Q: What does r²SCAN+rVV10 give for trigonal Mg7O6(OH)F [P-3m1]?
A: The conventional cell volume (32 atoms) is 292.2 Å³.

Q: What does DFT-PBEsol give for tetragonal Cs2K2Mg4Sb3As [I4mm]?
A: The volume of the unit cell (24 atoms) is 781.1 Å³.